CaAl$_2$B$_2$O$_7$ (R32), under 2 GPa pressure | HSE06+BSE | binding energy of the lowest zero-momentum exciton: 1.190 eV | excitation energy of the lowest-lying bright excitonic state: 5.403 eV | refractive index at 589 nm including excitonic effects: 1.643
CsNa$_2$VO$_4$ (I$\bar{4}$2m) | HSE06+BSE | binding energy of the lowest zero-momentum exciton: 2.498 eV | excitation energy of the lowest-lying bright excitonic state: 3.356 eV | refractive index at 589 nm including excitonic effects: 1.798
h-BN (P63/mmc), +0.5% uniaxial strain along [11-20] | HSE06+BSE | binding energy of the lowest zero-momentum exciton: 0.801 eV | excitation energy of the lowest-lying bright excitonic state: 5.186 eV | refractive index at 589 nm including excitonic effects: 2.188; vs measured: unstrained BN (hexagonal, P63/mmc): exciton binding energy 130 meV, refractive index 1.8